According to r²SCAN, RhCu6 (space group R-3m) (remark: elastically unstable) has a ρ_calc of 9.67 g/cm3.
According to r²SCAN, KBeAs (space group Pnma) has a ρ_calc of 2.79 g/cm3, an energy above the lowest-energy combination of other phases of -105 meV atom⁻¹ and a cohesive energy Ec of 3.07 eV atom⁻¹.
At the r²SCAN level, ScSb5O14 (space group P-1) shows a ρ_calc of 6.28 g/cm3, an energy above the lowest-energy combination of other phases of -1 meV atom⁻¹ and a cohesive energy Ec of 4.58 eV atom⁻¹.
According to r²SCAN+rVV10, amorphous Se41S33As26 (remark: a learned potential made the glass) has a density d of 3.68 g/cm3.
According to r²SCAN, RuCu (space group P2/m) has a ρ_calc of 10.88 g/cm3, an energy above the lowest-energy combination of other phases of 27 meV atom⁻¹, a cohesive energy Ec of 5.07 eV atom⁻¹ and a D(EF) of 0.57 per eV per atom.
According to r²SCAN, Mg2Cu4SiGeS6Se2 (space group Cm) (at 20 GPa) has a ρ_calc of 4.906 g/cm3, a nearest-neighbor distance averaged over all atoms of 2.153 Å, a shortest Mg–neighbor distance in the first coordination shell of 2.305 Å, a longest center-to-vertex distance in the Mg coordination polyhedron of 2.468 Å and a ΔV/V0 of -18.89 %.
According to r²SCAN+rVV10, Sr3Ge2O7 (space group P21/c) has a ρ_calc of 4.47 g/cm3, an energy above the lowest-energy combination of other phases of 13 meV atom⁻¹ and a cohesive energy Ec of 5.52 eV atom⁻¹.
At the r²SCAN level, Ca4SrO5 (space group I4/m) shows a ρ_calc of 3.761 g/cm3, a nearest-neighbor distance averaged over all atoms of 2.366 Å, a length of lattice vector a of 7.699 Å, a lattice constant c of 4.886 Å and a ⟨dNN⟩ (Ca site, 6-fold coordination) of 2.425 Å.